* Ba7Sr8TaO4(O2)14 [P1, triclinic]: DFT (r2SCAN) (remark: the magnetic order is undecided) magnetic moment 0.02 μ_B/atom
* Hf3Mn4P4 [Immm, orthorhombic]: DFT (r2SCAN) magnetic moment 0.00 μ_B/atom
* Na5AmTaP4 [Cc, monoclinic]: DFT (r2SCAN) magnetic moment 0.64 μ_B/atom
* ZnMn3O4 [Pmm2, orthorhombic]: r2SCAN+U magnetic moment 0.00 μ_B/atom
* η-Ti4Ni2O: BLYP (remark: in its own antiferromagnetic order) magnetic moment 0.00 μ_B/atom
* Sr5V3O12(O2) [P6_3/m, hexagonal]: DFT (r2SCAN) magnetic moment 0.05 μ_B/atom
* NiRh5S8 [F-43m, cubic]: DFT (r2SCAN) magnetic moment 0.00 μ_B/atom
* Rb2KSbBr6 [Fm-3m, cubic]: DFT (r2SCAN) magnetic moment 0.00 μ_B/atom
* La5Zn4Ga [P4/mmm]: DFT (r2SCAN) magnetic moment 0.04 μ_B/atom
* AgAlCl4 [I-4]: DFT (r2SCAN) magnetic moment 0.00 μ_B/atom
* Li6BeO4 [C2/c]: DFT (r2SCAN) magnetic moment 0.00 μ_B/atom
* CuTaS2 [R3m, rhombohedral]: DFT (r2SCAN) magnetic moment 0.00 μ_B/atom
* Ti2MnCoPt2Ga2 [P-4m2, tetragonal]: DFT (r2SCAN) magnetic moment 0.16 μ_B/atom
* Ta2CrFeRu2 [C2/m, monoclinic], +1.5% [100] uniaxial strain: MS-B86bl (remark: doubtful) magnetic moment 0.20 μ_B/atom
* beta-VO(SO4) [Pnma]: r2SCAN+rVV10 magnetic moment 0.00 μ_B/atom
* SrCaZr2O6 [Pmc21]: DFT (r2SCAN) magnetic moment 0.00 μ_B/atom
* La3Au [Pnma, orthorhombic]: DFT (r2SCAN) magnetic moment 0.13 μ_B/atom
* NaBaCoH6 [F-43m, cubic]: DFT (r2SCAN) magnetic moment 0.00 μ_B/atom
* Sr11P10 [I4/mmm]: r2SCAN+rVV10 magnetic moment 0.01 μ_B/atom
* NiGe2 [Cmce, orthorhombic]: DFT (r2SCAN) magnetic moment 0.00 μ_B/atom
* Li15Au17 [Fm-3m]: DFT (r2SCAN) magnetic moment 0.00 μ_B/atom
* ScTiAu2 [Pmm2], 1 + 1 superlattice: hybrid DFT (HSE06) magnetic moment 0.23 μ_B/atom
* CaAlSi2 [P-3m1, trigonal]: DFT (r2SCAN) magnetic moment 0.00 μ_B/atom
* SrMn2AlAsO3 [I4mm, tetragonal]: DFT (r2SCAN) magnetic moment 0.00 μ_B/atom
* K5HfO3N [P4/nmm, tetragonal]: DFT (r2SCAN) magnetic moment 0.00 μ_B/atom
* Ti2CrCoRh2Al2 [P-4m2]: DFT (r2SCAN) magnetic moment 0.12 μ_B/atom
* Sc5SbSe4 [Immm]: r2SCAN+rVV10 magnetic moment 0.00 μ_B/atom
* GdAg3Br6 [C2, monoclinic]: r2SCAN+rVV10 magnetic moment 0.70 μ_B/atom
* FeIn2S4 [I-4, tetragonal], -0.5% biaxial strain parallel to (110): vdW-DF2 magnetic moment 0.57 μ_B/atom
* PbCrO4 [P21/c]: DFT (r2SCAN) magnetic moment 0.00 μ_B/atom
* Ra3U4O12 [C2/m, monoclinic]: r2SCAN+U magnetic moment 0.00 μ_B/atom
* AlS [Imm2, orthorhombic]: DFT (r2SCAN) magnetic moment 0.00 μ_B/atom